Simulation summary

optB86b-vdW gives Rh$_2$VSn (I4/mmm) a net magnetic moment of 0.3 μB/atom.
DFT-r2SCAN predicts that TaP$_2$O$_7$ (P2$_1$) has a net magnetic moment of 0.1 μB/atom.
optB86b-vdW predicts that mullite-type Bi$_2$Fe$_4$O$_9$ (remark: in its own antiferromagnetic order) has a net magnetic moment of 0.0 μB/atom.
DFT-HSE06 gives NaVSi$_2$O$_6$ (C2/c) (remark: in its own antiferromagnetic order) a net magnetic moment of 0.0 μB/atom.
vdW-DF-cx gives VSn$_2$PtS$_8$ (P2/m) ([100] axis strained uniaxially by -1.2%) a net magnetic moment of 0.1 μB/atom.
DFT-HSE06 predicts that LaFe$_2$AlO$_6$ (Imm2) has a net magnetic moment of 1.0 μB/atom.
DFT-r2SCAN predicts that Zr$_3$PdAl$_3$Ge$_2$ (P$\bar{6}$2m) has a net magnetic moment of 0.1 μB/atom.
DFT-r2SCAN gives Au$_2$RuO$_6$ (P4$_2$/nnm) a net magnetic moment of 0.0 μB/atom.
DFT-r2SCAN gives BaSc(AsO$_4$)$_2$ (C2/m) a net magnetic moment of 0.1 μB/atom.
r2SCAN+U+rVV10 gives Na$_2$Co$_5$O$_{10}$ (C2/m) a net magnetic moment of 0.0 μB/atom.
DFT-r2SCAN predicts that KPu(PO4)2 (C2/m) has a net magnetic moment of 0.2 μB/atom.
DFT-HSE06 predicts that RuCo$_6$Ag$_3$ (P3m1) (ε = +3.6% along [1$\bar{1}$00], all other strain components zero) has a net magnetic moment of 1.4 μB/atom.
DFT-r2SCAN predicts that WNiIr$_2$ (I4/mmm) has a net magnetic moment of 0.1 μB/atom.
DFT-r2SCAN gives MnFe$_2$ZnC (P4/mmm) a net magnetic moment of 0.0 μB/atom.
DFT-HSE06 gives RbNa$_2$Ca$_2$Nb$_5$O$_{16}$ (P4/mmm) a net magnetic moment of 0.0 μB/atom.
v2-sregTM predicts that K$_3$MoO$_4$ (I$\bar{4}$3m) has a net magnetic moment of 0.1 μB/atom.
DFT-r2SCAN gives FeCo$_2$B (Pnma) a net magnetic moment of 1.4 μB/atom.
DFT-r2SCAN gives Cr$_2$MnCo (Pmmm) a net magnetic moment of 1.0 μB/atom.
PBEsol+SOC gives Pu$_2$Rh$_2$In (P4/mbm) ([100] axis strained uniaxially by +2.4%) a net magnetic moment of 1.7 μB/atom.
DFT-r2SCAN gives Y4CoSn8 (Pmm2) a net magnetic moment of 0.0 μB/atom.
r2SCAN+rVV10 gives ErBO3 (C2/c) (remark: 4f moments left out) a net magnetic moment of 0.0 μB/atom.
r2SCAN+U gives LiTlCuF6 (C2/c) a net magnetic moment of 0.0 μB/atom.
DFT-r2SCAN gives Ti$_6$Sn$_2$O (P$\bar{3}$m1) a net magnetic moment of 0.0 μB/atom.
PBEsol+SOC gives TiCu$_3$ (Pm$\bar{3}$m) (cell parameters taken from TiPd$_3$) a net magnetic moment of 0.3 μB/atom.
DFT-r2SCAN predicts that Pd4Cu5Au11 (C2/m) has a net magnetic moment of 0.0 μB/atom.
r2SCAN+U+rVV10 gives Ag2Cu(SeO3)2 (C2/m) a net magnetic moment of 0.1 μB/atom.
DFT-HSE06 predicts that NaErSe2 (R-3m) has a net magnetic moment of 0.8 μB/atom.
DFT-PBEsol predicts that L10 NiCu has a net magnetic moment of 0.0 μB/atom.
r2SCAN+rVV10 gives CaYSi2Te6 (P21) a net magnetic moment of 0.0 μB/atom.
r2SCAN+U gives columbite NiNb$_2$O$_6$ a net magnetic moment of 0.2 μB/atom.
DFT-r2SCAN gives Ta$_2$Ni$_9$Cu (P4/mmm) a net magnetic moment of 0.0 μB/atom.
DFT-r2SCAN predicts that Co$_5$PdAl$_6$ (Cmmm) has a net magnetic moment of 0.2 μB/atom.